Calculated properties

[r²SCAN+rVV10 shifted to the HSE06 gap] YCmSe₃ (space group Cmcm, No. 63): calculated onset above band gap = 0.85 eV, onset of direct absorption at 10 per μm = 2.78 eV, direct absorption at 589 nm = 1.7 per μm, efficiency of an ideal solar cell 0.5 μm thick by direct absorption = 12.6 %
[r²SCAN] InAlAsSb (space group Pmm2, No. 25), under biaxial strain of -3.6% in the (100) plane: lattice constant a = 4.419 Å, lattice constant b = 4.196 Å, lattice constant c = 5.915 Å, density = 5.126 g/cm³, mean distance to the nearest neighbour = 2.555 Å, shortest distance from As to its first shell of neighbours = 2.507 Å
[HLE16] magnesium orthogermanate (space group Imma, No. 74): mean electronic relative permittivity = 2.854, long-wavelength refractive index (mean over directions) = 1.689; vs observed: Mg2GeO4 (spinel, Fd-3m): refractive index 1.768 (at 589 nm)
[r²SCAN] La₂Be₂GeO₇ (space group P4̄2₁m, No. 113) (remark: signs depend on the cell's orientation): second-harmonic coefficient (d14) = 0.44 pm/V
[PBEsol0] Cs₂MoOF₅ (space group I4mm, No. 107), under biaxial strain of -3.6% in the (001) plane: lowest optical phonon at the zone centre (negative if imaginary) = 42.97 cm⁻¹
[r²SCAN+rVV10] HgOsO₄ (space group C2/c, No. 15): unscreened plasma energy of free electrons = 1.19 eV, least unscreened plasma energy over polarisations = 0.60 eV, lowest plasmon = 2.48 eV, width of clear window above plasmon = 0.37 eV, sunlight absorbed by an opaque piece = 69 %
[r²SCAN+rVV10] I4/mcm Ir₃Si (001) deposited on R3̄m Bi₂Te₂S (0001): shortest distance across = 2.61 Å, interface dipole = 0.837 eV
[r²SCAN + SOC] SrMgO2 (space group Pnma), electrons: Seebeck coefficient at 600 K (doping 1e+18 per cm³) = -462 μV/K, Seebeck coefficient at 600 K (doping 1e+19 per cm³) = -267 μV/K, Seebeck coefficient at 600 K (doping 1e+20 per cm³) = -103 μV/K